r2SCAN+rVV10 predicts that Hf2ON2 (P1) has a mass density of 10.56 g/cc, an E$_{compound}$ − E$_{competing}$ phases of -6 meV/atom and a cohesive energy of 7.69 eV atom⁻¹.

r²SCAN predicts that triclinic Li$_{2}$Mg$_{2}$Ag$_{5}$ (P$\bar{1}$, #2) has a mass density of 6.44 g/cc, an E$_{compound}$ − E$_{competing}$ phases of 26 meV/atom, a cohesive energy of 2.48 eV atom⁻¹ and a total DOS at the Fermi energy of 0.28 per eV per atom.

r²SCAN predicts that tetragonal Mo$_{3}$Ru$_{2}$Cu$_{3}$ (P$\bar{4}$m2, #115) has a mass density of 10.33 g/cc, an average distance from each atom to its closest neighbor of 2.657 Å, a unit cell dimension a of 3.832 Å, a unit-cell edge length c of 7.449 Å and a ⟨d$_{NN}$⟩ (Ru site, 12-fold coordination) of 2.685 Å.

r2SCAN+rVV10 predicts that amorphous Al$_{0.71}$P$_{0.29}$O$_{1.79}$ (remark: a learned potential made the glass) has a ρ of 2.86 g/cc.

GGA-PBEsol predicts that La3Fe2Sn7 (Cmmm) has a mass density of 7.778 g/cc, an average distance from each atom to its closest neighbor of 2.768 Å, a unit cell dimension a of 4.611 Å, a b of 27.26 Å, a unit-cell edge length c of 4.617 Å and a ⟨d$_{NN}$⟩ (Fe site, 5-fold coordination) of 2.496 Å.

r²SCAN predicts that Mn3Ni2Be20Al5 (Cmc21) has a mass density of 3.60 g/cc, an E$_{compound}$ − E$_{competing}$ phases of -17 meV/atom, a cohesive energy of 4.01 eV atom⁻¹ and a total DOS at the Fermi energy of 0.20 per eV per atom.

r2SCAN+rVV10 predicts that amorphous Ge6Te83Se11 (remark: a learned potential made the glass) has a ρ of 5.55 g/cc.

r2SCAN+rVV10 gives GeSiSe4 (P-1) a mass density of 4.29 g/cc, an E$_{compound}$ − E$_{competing}$ phases of 3 meV/atom and a cohesive energy of 3.68 eV atom⁻¹.